| Crystal | Space group | Functional | Phonon MFP at 50% of cumulative κ_L at 300 K from the Boltzmann transport equation with r2SCAN [nm] | 4-phonon to total scattering rate ratio for heat-carrying modes (phonon BTE, r2SCAN, 300 K) [%] |
|---|---|---|---|---|
| Mn5PdS8 | F-43m | r2SCAN | 57.5 | 5.3 |
| Y2NpO6 (yttrium neptunium oxide) | #71 | r²SCAN+rVV10 | 39.1 | 3.3 |
| LiZr2RhIrCuSn2 | #115 | r²SCAN+rVV10 | 9.1 | 24.7 |
| Tm3CrO6 (thulium chromium oxide) | #148 | r2SCAN | 181.9 | 2.1 |
| LaRh3O6 (lanthanum rhodium oxide) | #65 | r2SCAN | 119.9 | 12.0 |
| CrPSe2S2 | #12 | r²SCAN+rVV10 | 68.5 | 7.2 |
| SrFeTeO6 | #5 | r2SCAN | 23.3 | 5.0 |